{"formula": "cadmium zinc fluoride (Cd₂ZnF₆)", "sg": "Immm", "case": "3 GPa", "xc": "DFT-LDA", "computed smallest direct gap [eV]": 3.176}
{"formula": "magnesium zinc selenide (MgZnSe₂)", "sg": "P3m1", "xc": "GGA-PBEsol", "formation energy [eV/atom]": -0.9}
{"formula": "YWB2", "sg": "Pnma", "xc": "GGA-PBE", "density [g/cm³]": 9.25, "energy above competing phases [meV/atom]": 50, "cohesive energy [eV/atom]": 6.69, "states at Fermi level [per eV per atom]": 0.46}
{"formula": "lithium copper vanadium selenide (Li₃Cu₃V₂Se₈)", "sg": "R3m", "xc": "r²SCAN", "computed least direct gap [eV]": 1.19}